[r2SCAN+rVV10] amorphous Zr85Ta9Si6 oxide (remark: a learned potential made the glass): Cahill-Pohl minimum thermal conductivity at 300 K = 1.1 W/(m K), Cahill-Pohl minimum thermal conductivity at high temperature = 1.2 W/(m K), longitudinal speed of sound = 5.83 km/s, transverse speed of sound = 3.06 km/s
[r2SCAN+rVV10] glassy Zn0.53Sn0.39Ga0.08O1.43 (remark: a learned potential made the glass): Cahill-Pohl minimum thermal conductivity at 300 K = 0.97 W/(m K), Cahill-Pohl minimum thermal conductivity at high temperature = 1.1 W/(m K), longitudinal speed of sound = 5.19 km/s, transverse speed of sound = 2.63 km/s
[r2SCAN+rVV10] glassy Ge-S (50 at.% S, balance Ge) (remark: a learned potential made the glass; its conductivities tend to be high): Cahill-Pohl minimum thermal conductivity at 300 K = 0.48 W/(m K), Cahill-Pohl minimum thermal conductivity at high temperature = 0.50 W/(m K), longitudinal speed of sound = 3.47 km/s, transverse speed of sound = 1.95 km/s
[r2SCAN+rVV10] glassy La0.61Si0.39O1.7 (remark: a learned potential made the glass): Cahill-Pohl minimum thermal conductivity at 300 K = 0.81 W/(m K), Cahill-Pohl minimum thermal conductivity at high temperature = 0.89 W/(m K), longitudinal speed of sound = 4.75 km/s, transverse speed of sound = 2.44 km/s
[r2SCAN+rVV10] amorphous Ga24Sb9Se67 (remark: a learned potential made the glass; its conductivities tend to be high): Cahill-Pohl minimum thermal conductivity at 300 K = 0.32 W/(m K), Cahill-Pohl minimum thermal conductivity at high temperature = 0.33 W/(m K), longitudinal speed of sound = 2.57 km/s, transverse speed of sound = 1.41 km/s
[r2SCAN+rVV10] glassy Hf0.71Al0.16Ta0.08Zr0.05O1.96 (remark: a learned potential made the glass): Cahill-Pohl minimum thermal conductivity at 300 K = 0.95 W/(m K), Cahill-Pohl minimum thermal conductivity at high temperature = 1.1 W/(m K), longitudinal speed of sound = 4.84 km/s, transverse speed of sound = 2.59 km/s
[r2SCAN+rVV10] glassy Si0.56Ti0.21Ca0.13B0.1O1.82 (remark: a learned potential made the glass): Cahill-Pohl minimum thermal conductivity at 300 K = 1.0 W/(m K), Cahill-Pohl minimum thermal conductivity at high temperature = 1.1 W/(m K), longitudinal speed of sound = 5.52 km/s, transverse speed of sound = 3.11 km/s
[r2SCAN+rVV10] glassy Te0.71In0.12S0.11Se0.06 (remark: a learned potential made the glass; the alloy has partly unmixed; its conductivities tend to be high): Cahill-Pohl minimum thermal conductivity at 300 K = 0.25 W/(m K), Cahill-Pohl minimum thermal conductivity at high temperature = 0.26 W/(m K), longitudinal speed of sound = 2.32 km/s, transverse speed of sound = 1.24 km/s
[r2SCAN+rVV10] glassy As-Se-Te (40 at.% Se and 20 at.% Te, balance As) (remark: a learned potential made the glass; its conductivities tend to be high): Cahill-Pohl minimum thermal conductivity at 300 K = 0.25 W/(m K), Cahill-Pohl minimum thermal conductivity at high temperature = 0.26 W/(m K), longitudinal speed of sound = 2.18 km/s, transverse speed of sound = 1.15 km/s
[r2SCAN+rVV10] glassy Te0.72In0.2As0.08 (remark: a learned potential made the glass; its conductivities tend to be high): Cahill-Pohl minimum thermal conductivity at 300 K = 0.24 W/(m K), Cahill-Pohl minimum thermal conductivity at high temperature = 0.25 W/(m K), longitudinal speed of sound = 2.29 km/s, transverse speed of sound = 1.23 km/s
[r2SCAN+rVV10] amorphous Ga40In32Zn28 oxide (remark: a learned potential made the glass): Cahill-Pohl minimum thermal conductivity at 300 K = 0.94 W/(m K), Cahill-Pohl minimum thermal conductivity at high temperature = 1.1 W/(m K), longitudinal speed of sound = 5.12 km/s, transverse speed of sound = 2.61 km/s
[r2SCAN+rVV10] glassy Hf0.42Al0.22La0.19Zr0.17O1.79 (remark: a learned potential made the glass): Cahill-Pohl minimum thermal conductivity at 300 K = 0.96 W/(m K), Cahill-Pohl minimum thermal conductivity at high temperature = 1.1 W/(m K), longitudinal speed of sound = 5.20 km/s, transverse speed of sound = 2.70 km/s
[r2SCAN+rVV10] glassy S0.6As0.22Ga0.18 (remark: a learned potential made the glass; its conductivities tend to be high): Cahill-Pohl minimum thermal conductivity at 300 K = 0.41 W/(m K), Cahill-Pohl minimum thermal conductivity at high temperature = 0.42 W/(m K), longitudinal speed of sound = 3.06 km/s, transverse speed of sound = 1.71 km/s
[r2SCAN+rVV10] glassy hafnium zirconium oxynitride (Hf0.8Zr0.2O0.8N0.8) (remark: a learned potential made the glass): Cahill-Pohl minimum thermal conductivity at 300 K = 0.92 W/(m K), Cahill-Pohl minimum thermal conductivity at high temperature = 1.0 W/(m K), longitudinal speed of sound = 4.99 km/s, transverse speed of sound = 2.54 km/s